Simulation summary

[r2SCAN meta-GGA] MgCr4Se8 (F-43m), temp. 600 K (remark: metallic, and in good metals electrons carry most of the heat; the lattice part leaves out scattering by electrons, so may be too high): lattice thermal conductivity = 1.8 W/(m K), isotopically pure lattice thermal conductivity = 1.8 W/(m K), lattice thermal conductivity in 100 nm grains = 1.3 W/(m K), lattice thermal diffusivity = 0.96 mm²/s, isochoric heat capacity = 1.85 MJ/(m³ K), heat capacity weighted anharmonic linewidth percent of frequency = 4.1
[PET-OMAD-S (machine-learned potential)] ZrNbVN3 (Cm): lowest optical phonon at the zone centre (negative if imaginary) = 202.8 cm⁻¹
[r2SCAN meta-GGA] Zr2In3 (P4/m): elastic constant (C11) = 156 GPa, elastic constant (C12) = 57.9 GPa, elastic constant (C13) = 67.8 GPa, elastic constant (C33) = 145 GPa, elastic constant (C44) = 73.6 GPa, elastic constant (C66) = 47.2 GPa
[r2SCAN meta-GGA] CaNiIrGe2 (I-4m2): sizes of spin moments (with spin-orbit coupling, Ni) = 0.29 μB, net spin moment (with spin-orbit coupling) = 0.35 μB per formula unit
[SCAN+rVV10] RuSe2 (C2/m), +3.6% shear strain between [001] and [010]: calculated smallest direct gap = 0.324 eV
[r2SCAN meta-GGA] TiAl2 (I4_1/amd), (118) facet: work function = 4.34 eV
[r2SCAN meta-GGA] zinc pyrovanadate (P-1): electron effective mass = 6.60 electron masses
[mBEEF] Cd2Fe3Si (R-3m), under biaxial strain of +0.8% in the (0001) plane: volume = 14.7 Å³ per atom
[HSE06 hybrid DFT] Co3B7O13Br (F222): calculated least direct gap = 4.86 eV
[r2SCAN meta-GGA] Ta4Nb3Mn (P4/mmm): resistivity times mean free path along worst axis = 13.2 ×10⁻¹⁶ Ω m²
[r²SCAN+rVV10] glassy In28.2Mg7.5Al5.8O58.5 (remark: a learned potential made the glass): density = 5.87 g/cm³
[HSE06 hybrid DFT] C6H8Cl4N4Pt (C2/c): calculated least direct gap = 3.25 eV, calculated band gap with spin-orbit coupling = 3.30 eV, calculated least direct gap with spin-orbit coupling = 3.30 eV
[r²SCAN with HSE06 band edges] pyrite-type MgSe2, V(Se) defect, optimal growth conditions for forming the defect: formation energy with Fermi level at valence band top (charge 0) = 1.28 eV, formation energy with Fermi level at valence band top (charge -1) = 3.38 eV, formation energy with Fermi level at valence band top (charge -2) = 5.49 eV
[r2SCAN meta-GGA] Bi2PdIrO8 (P2/m): calculated band gap with spin-orbit coupling = 0.00 eV
[PET-OMAD-S (machine-learned potential)] Sc4SeS2 (R-3m), neutral V(Sc) defect (3-fold site), 28-atom simulation cell, with respect to the elemental phases: formation energy = 2.23 eV
[r²SCAN+rVV10 shifted to the HSE06 gap] C14H18ClN3O4 (P-1): refractive index at long wavelengths = 1.84, electronic permittivity = 3.38, refractive index at 589 nm = 1.95, birefringence at long wavelengths = 0.551, birefringence at 589 nm = 0.725, Abbe number = 8.0
[HSE06 hybrid DFT] PbBe4SSe4 (I-4m2), using the CdBe4SSe4 cell parameters: calculated smallest direct gap = 1.836 eV
[r2SCAN meta-GGA] BaRuSi (P4/nmm): absorption of a small sphere in water (400 to 700 nm) = 20 μm²/μm³, absorption of a small sphere in water (700 to 1350 nm) = 13 μm²/μm³
[DFT (PBEsol)] La2IrAg (R3m): calculated band gap = 0.00 eV
[r²SCAN+rVV10] Ba2CaAg2S4 (C2/m): isochoric specific heat at 298 K = 0.324 J/(g K)
[r2SCAN meta-GGA] CaSiTeO6 (P312), temp. 600 K: cubic forces at classical thermal displacements percent of harmonic = 16, four phonon percent of heat carrying phonons scattering = 6, tunnelling percent of conductivity = 6
[r2SCAN meta-GGA] PaNpO4 (R-3m): sizes of spin moments (with spin-orbit coupling, Np) = 3.13 μB
[r²SCAN with HSE06 band edges] rhombohedral lithium niobate (R3c), P(Nb) defect (remark: further charges may be stable): transition level above valence band (+4/+2) = 1.34 eV, transition level below conduction band (+4/+2) = 3.70 eV, transition level above valence band (+2/0) = 1.76 eV, transition level below conduction band (+2/0) = 3.27 eV
[r2SCAN meta-GGA] Cs3ReF8 (P6_3mc): energy above hull = 0.0 meV/atom, cohesive energy = 4.18 eV/atom, density = 5.09 g/cm³, formation energy with spin-orbit coupling = -2.793 eV/atom